First-principles data

We ran hybrid DFT (HSE06) on Cs2MgNiCl6 in #164 and found that its theoretical least direct gap is 4.57 eV. We ran hybrid DFT (HSE06) on BeHBr in #36 and found that its theoretical least direct gap is 6.21 eV and its theoretical band gap with spin-orbit coupling is 6.00 eV. When Rb2Co[B6O7(OH)6]2·4H2O in #2 is calculated with r2SCAN+U, the theoretical least direct gap is 4.04 eV. When KFe(CO3)2 in R-3 is calculated with hybrid DFT (HSE06), the theoretical least direct gap is 3.67 eV.